formula & symmetry & functional & result \\
\hline
Bi2Te3 & Fmm2, #42 & r²SCAN+rVV10 & monolayer ionization potential 5.56 eV; electron affinity EEA of the free-standing monolayer 4.40 eV; monolayer thickness excluding van der Waals radii 7.62 Å; bulk layer spacing d 10.86 Å; shortest distance between atoms in adjacent layers 3.91 Å \\
YI2Cl & C2/m & r²SCAN+rVV10 & monolayer ionization potential 6.96 eV; electron affinity EEA of the free-standing monolayer 3.42 eV; monolayer thickness excluding van der Waals radii 3.58 Å; relaxation strain of the exfoliated layer 0.2 %; bulk layer spacing d 6.91 Å; shortest distance between atoms in adjacent layers 4.12 Å \\
AuCl4Rh & C2/c, #15 & r²SCAN+rVV10 & monolayer ionization potential 6.84 eV; electron affinity EEA of the free-standing monolayer 4.78 eV; monolayer thickness excluding van der Waals radii 5.11 Å; bulk layer spacing d 8.12 Å; shortest distance between atoms in adjacent layers 3.28 Å \\
InSbSe3 & Cmc21, #36 & r²SCAN+rVV10 & monolayer ionization potential 5.37 eV; electron affinity EEA of the free-standing monolayer 4.77 eV; monolayer thickness excluding van der Waals radii 6.94 Å; bulk layer spacing d 9.91 Å; shortest distance between atoms in adjacent layers 3.70 Å \\